| Crystal | Space group | Theory | E<sub>f</sub> [eV per atom] |
|---|---|---|---|
| Sc<sub>2</sub>FeSi<sub>2</sub> | #12 | r²SCAN | -0.72 |
| Y<sub>2</sub>SiTe | #141 | r2SCAN+rVV10 | -1.26 |
| NbWTe₄ | Cm | r2SCAN+rVV10 | -0.31 |
| Fr<sub>3</sub>Sb | #194 | r2SCAN+rVV10 | -0.48 |
| Rb<sub>2</sub>PbBr<sub>2</sub>I<sub>2</sub> | #139 | HSE06 | -1.43 |
| La2AuZn | Pmma | r²SCAN | -0.59 |
| TiNi<sub>2</sub>Pt | #63 | r²SCAN | -0.67 |
| GdNiSb2 | P4/nmm | PBEsol | -0.76 |
| Y2NpRu3 | P4/mmm | r²SCAN | -0.35 |
| TaV<sub>4</sub>H<sub>4</sub> | #87 | r2SCAN+rVV10 | -0.23 |
| RePt<sub>3</sub> | #139 | r2SCAN+SOC | -0.01 |
| LuCo<sub>2</sub>As<sub>2</sub> | #139 | SevenNet-l3i5 (machine-learned potential) | -0.69 |